Simulation summary

We ran HSE06+SOC on the interface of AlGaSb (Al content 12.5%) with InAlSb (In content 12.5%), (110) orientation, at the in-plane lattice constant of GaSb and found that its conduction-band edge of the second layer above that of the first layer is 0.283 eV, its valence-band edge of the first layer above that of the second layer is 0.246 eV, its calculated band gap E_g of the first layer is 0.714 eV and its calculated band gap E_g of the second layer is 1.24 eV. We ran LDA on SnPb5O8 in P-1 (remark: doubtful: it includes the strain energy of another functional's geometry) and found that its formation energy is -1.4 eV atom⁻¹. When Cs5AuO2Te in P4/mmm (+0.75% uniaxial strain along [001]) is calculated with r²SCAN (remark: doubtful), the conduction-band effective mass is 1.04 mₑ. When PbGa₄S₇ in Pc is calculated with r²SCAN, the EFG V_zz (Pb) is -23.7 ×10²¹ V/m² and the η_Q(Pb) is 0.72. We ran r²SCAN on CrCoNi₃ in P2₁/m and found that its per-atom electron population of the occupied Cr(3d) states is 5.1, its E_F-referenced center of mass of the occupied Cr 3d partial DOS is -2.36 eV, its per-atom electron population of the occupied Co(3d) states is 7.7, its E_F-referenced center of mass of the occupied Co 3d partial DOS is -2.90 eV, its per-atom electron population of the occupied Ni(3d) states is 8.8 and its E_F-referenced center of mass of the occupied Ni 3d partial DOS is -2.33 eV. We ran r2SCAN+U on BaCu(SeO₄)₂ in P1̄ and found that its average spin moment m_s per Cu site including the moments it induces is 1 μ_B. We ran r²SCAN on Sr₂ZnF₆ in P2₁/c and found that its bandgap pressure coefficient α_P is 63.2 meV/GPa, its calculated band gap volume deformation potential is -2.47 eV, its calculated V(∂E_g^dir/∂V) is -2.47 eV and its bulk modulus is 39.1 GPa. We ran r2SCAN+rVV10 on cubic Cs₂AgBiCl₆ and found that its EFG V_zz (Cs) is 0.00 ×10²¹ V/m², its EFG V_zz (Ag) is 0.00 ×10²¹ V/m², its EFG V_zz (Bi) is 0.00 ×10²¹ V/m², its EFG V_zz (Cl) is 11.7 ×10²¹ V/m², its η_Q(Cl) is 0.00 and its magnitude of e²qQ/h at the Cl site is 23.2 MHz. We ran LDA+U on a (101̄0)-oriented film of WTi₂O₆ (around 13 Å in thickness, indices relative to the ordered structure's axes) and found that its N(E) within ~0.2 eV of E_F is 0.549 states/eV per atom and its largest single-site spin moment (m_max) is 0.002 μ_B. We ran r2SCAN+rVV10 shifted to the HSE06 gap on CaLaPTe in R3m and found that its calculated optical absorption onset relative to E_g is 0.71 eV, its E_onset (direct absorption, α = 10/μm) is 2.23 eV, its α_dir(589 nm) is 4.1 per μm and its ideal solar conversion efficiency of a 0.5 micron thick PV cell without phonon-assisted absorption is 12.6 %. When ordered Al₀.₅Ga₀.₅P₀.₅As₀.₂₅Sb₀.₂₅ in Pmm2 is calculated with HSE06, the volume is 23 Å³/atom. When Ca₄LaAg₅ in P4/mmm is calculated with r²SCAN, the real relative permittivity (n² − k²) at 633 nm is -6.1 and the imaginary part of the dielectric function at 633 nm is 9.0. When N on O's site next to interstitial F in monoclinic ZrO2 in P21/c is calculated with PBE0 (remark: N_O–F_i(+3) can rearrange into a lower defect; the host may rearrange around N_O–F_i(+3); N_O–F_i(0) can rearrange into a lower defect; N_O–F_i can rearrange into a lower defect), the (3+/0) transition level above the valence band is 2.32 eV. We ran r²SCAN on Cs₄CdGe₂O₇ in P1̄ and found that its conduction-band effective mass is 0.48 mₑ. When Te on Sn's site in Ba5SnTe6 in C2/m is calculated with r2SCAN+rVV10 with HSE06 band edges (remark: further charges may be stable), the photoluminescence linewidth at room temperature for recombination of a conduction-band electron with the defect in charge state -1 is 0.41 eV. When hole transport in ordered CdTe₀.₂₅Se₀.₇₅ in R3m is calculated with HSE06+SOC, the thermopower at 600 K for a doping level of 1e+18 cm⁻³ is 471 μV/K, the thermopower at 600 K for a doping level of 1e+19 cm⁻³ is 275 μV/K and the thermopower at 600 K for a doping level of 1e+20 cm⁻³ is 92 μV/K.